DFT results

According to r2SCAN, amorphous Cu₅₈.₆Zr₄₁.₄ (remark: a learned potential made the glass; this method failed its lab check) has a total thermal conductivity at 300 K of 4.98 W/mK, an electronic thermal conductivity at 300 K of 4.30 W/mK and a vibrational contribution to the thermal conductivity at 300 K of 0.68 W/mK.